First-principles data

Formula  Symmetry  Theory  Result
Ca4AgAl3  Pmm2  r2SCAN meta-GGA  distance to the convex hull 50 meV atom⁻¹; crystal binding energy relative to isolated atoms 3.00 eV atom⁻¹; DOS at EF 0.60 per eV per atom; bare linear specific-heat coefficient γb 11.28 mJ/(mol K²); crystal density 2.62 g/cm³
Ni-Pt-Zn compound Ni₄PtZn₅  P4/mmm  r2SCAN meta-GGA  distance to the convex hull 17 meV atom⁻¹; crystal binding energy relative to isolated atoms 3.48 eV atom⁻¹; DOS at EF 0.28 per eV per atom; bare linear specific-heat coefficient γb 6.6 mJ/(mol K²); crystal density 10.38 g/cm³; formation energy with SOC -0.311 eV atom⁻¹
Mo-Co-Rh compound MoCo₂Rh  Amm2  r2SCAN meta-GGA  distance to the convex hull 94 meV atom⁻¹; crystal binding energy relative to isolated atoms 5.13 eV atom⁻¹; DOS at EF 0.59 per eV per atom; bare linear specific-heat coefficient γb 5.52 mJ/(mol K²); crystal density 10.46 g/cm³
Y2NiAl6Si4  R-3m  r2SCAN meta-GGA  distance to the convex hull 0.0 meV atom⁻¹; crystal binding energy relative to isolated atoms 4.55 eV atom⁻¹; DOS at EF 0.21 per eV per atom; bare linear specific-heat coefficient γb 6.5 mJ/(mol K²); crystal density 3.46 g/cm³
SrMo2Ge2C  P4/mmm  r2SCAN meta-GGA  distance to the convex hull 74 meV atom⁻¹; crystal binding energy relative to isolated atoms 5.02 eV atom⁻¹; DOS at EF 0.43 per eV per atom; bare linear specific-heat coefficient γb 6.06 mJ/(mol K²); crystal density 7.01 g/cm³
BaLaIr₄Ge₄ (barium lanthanum iridium germanide)  P4/mmm  r2SCAN meta-GGA  distance to the convex hull 28 meV atom⁻¹; crystal binding energy relative to isolated atoms 5.76 eV atom⁻¹; DOS at EF 0.50 per eV per atom; bare linear specific-heat coefficient γb 11.7 mJ/(mol K²); crystal density 11.13 g/cm³; formation energy with SOC -0.739 eV atom⁻¹
Mg6Ni2In  Immm  r2SCAN meta-GGA  distance to the convex hull 20 meV atom⁻¹; crystal binding energy relative to isolated atoms 2.55 eV atom⁻¹; DOS at EF 0.42 per eV per atom; bare linear specific-heat coefficient γb 8.91 mJ/(mol K²); crystal density 3.67 g/cm³
Tl₃AuO₆ (thallium gold oxide)  P1̄  r2SCAN meta-GGA  distance to the convex hull 24 meV atom⁻¹; crystal binding energy relative to isolated atoms 3.29 eV atom⁻¹; DOS at EF 0.019 per eV per atom; bare linear specific-heat coefficient γb 0.5 mJ/(mol K²); crystal density 10.97 g/cm³; formation energy with SOC -0.600 eV atom⁻¹
La-Au-In compound LaAu₂In₂  P4/nmm  r2SCAN meta-GGA  distance to the convex hull 20 meV atom⁻¹; crystal binding energy relative to isolated atoms 3.79 eV atom⁻¹; DOS at EF 0.55 per eV per atom; bare linear specific-heat coefficient γb 6.50 mJ/(mol K²); crystal density 10.45 g/cm³; formation energy with SOC -0.697 eV atom⁻¹
Sr-Rh-Zn compound Sr₃Rh₄Zn₄  I4̄3m  r2SCAN meta-GGA  distance to the convex hull 0.0 meV atom⁻¹; crystal binding energy relative to isolated atoms 3.44 eV atom⁻¹; DOS at EF 0.09 per eV per atom; bare linear specific-heat coefficient γb 2.4 mJ/(mol K²); crystal density 6.71 g/cm³
RhOsO4  Cmmm  r2SCAN meta-GGA  distance to the convex hull 0.0 meV atom⁻¹; crystal binding energy relative to isolated atoms 5.27 eV atom⁻¹; DOS at EF 0.13 per eV per atom; bare linear specific-heat coefficient γb 1.86 mJ/(mol K²); crystal density 9.36 g/cm³; formation energy with SOC -1.126 eV atom⁻¹
Ni-Cu-Zn compound Ni₄CuZn₃  R3̄m  r2SCAN meta-GGA  distance to the convex hull 15 meV atom⁻¹; crystal binding energy relative to isolated atoms 3.54 eV atom⁻¹; DOS at EF 0.50 per eV per atom; bare linear specific-heat coefficient γb 9.44 mJ/(mol K²); crystal density 9.03 g/cm³
Mn-Pd-Bi compound MnPd₄Bi  C2/m  r2SCAN meta-GGA  distance to the convex hull 71 meV atom⁻¹; crystal binding energy relative to isolated atoms 3.94 eV atom⁻¹; DOS at EF 0.49 per eV per atom; bare linear specific-heat coefficient γb 6.84 mJ/(mol K²); crystal density 11.52 g/cm³; formation energy with SOC -0.252 eV atom⁻¹
Pd₆AuH₃ (palladium gold hydride)  P1  r2SCAN meta-GGA  distance to the convex hull 0.0 meV atom⁻¹; crystal binding energy relative to isolated atoms 3.60 eV atom⁻¹; DOS at EF 0.28 per eV per atom; bare linear specific-heat coefficient γb 6.6 mJ/(mol K²); crystal density 11.82 g/cm³; formation energy with SOC -0.096 eV atom⁻¹
Ba-Pd-Ag compound Ba₆Pd₃Ag  P2₁/m  r2SCAN meta-GGA  distance to the convex hull 30 meV atom⁻¹; crystal binding energy relative to isolated atoms 3.15 eV atom⁻¹; DOS at EF 0.65 per eV per atom; bare linear specific-heat coefficient γb 15.4 mJ/(mol K²); crystal density 5.27 g/cm³
MgNiGe₂ (magnesium nickel germanide)  Cmcm  r2SCAN meta-GGA  distance to the convex hull 85 meV atom⁻¹; crystal binding energy relative to isolated atoms 3.72 eV atom⁻¹; DOS at EF 0.31 per eV per atom; bare linear specific-heat coefficient γb 2.92 mJ/(mol K²); crystal density 6.07 g/cm³